Computed values

When Sn2Ge5Se7 (R-3m, no. 166) (-1.5% (0001) biaxial strain) is calculated with r²SCAN, the total energy per atom referenced to zero strain is 3.478 meV/atom and the average in-plane stress (tensile positive) is -1.454 GPa. When a LaPb3(111) (Pm-3m)/Ag2SiS3(10-1) (P21/c) stack is calculated with r²SCAN+rVV10 with HSE06 band edges (remark: this method failed a lab check: a barrier's change between two metals on one substrate), the electron injection barrier is 0.22 eV and the hole injection barrier is 2.29 eV. We ran r²SCAN, from the Fermi surface on Y3GeN2 (P63/mmc, no. 194) and found that its mean plasma frequency is 3.41 eV. When RuRhPtAl3 (Amm2) (+3% biaxial strain in the (001) plane) is calculated with PET-OMAD-S (machine-learned potential), the frequency of the lowest Γ-point optical mode (negative values denote imaginary frequencies) is 105.7 cm-1. We ran r²SCAN+U on Cd2MnSbO6 (C2/m, no. 12) and found that its distance to the convex hull is 34 meV/atom, its volumetric mass density is 7.05 g/cm3 and its formation energy per atom including spin-orbit coupling is -1.644 eV/atom. We ran r²SCAN+rVV10 on the Pd(110) (Fm-3m)/Ca2SnO4(101) (Pbam) interface (remark: this method failed a lab check: work of separation) and found that its work of interfacial separation is 1.59 J/m². When ZnTe (zinc telluride) (P6422, no. 181) is calculated with Stillinger-Weber (force field) (remark: doubtful: it relaxed to a cell whose proportions differ from the given one's by over 8%), the frequency of the lowest Γ-point optical mode (negative values denote imaginary frequencies) is 58.44 cm-1. When TaW3Mo8 (Cmmm, no. 65) is calculated with r²SCAN, the ε2^inter(0.5 eV) is 34, the ε2^inter(0.75 eV) is 25, the ε2^inter(1 eV) is 24, the ε2^inter(1.25 eV) is 24, the ε2^inter(1.5 eV) is 28 and the ε2^inter(2 eV) is 28.